compound, space group, functional, result
HfTaC, No. 156, r2SCAN, Hf 5d partial density of states at the Fermi level per eV per Hf atom 0.88; Ta 5d partial density of states at the Fermi level per eV per Ta atom 0.94; C 2p partial density of states at the Fermi level per eV per C atom 0.19
Sn₆Te₅Se, No. 12, r2SCAN+rVV10, 46 component of the elastic stiffness tensor in Voigt notation 23.0 GPa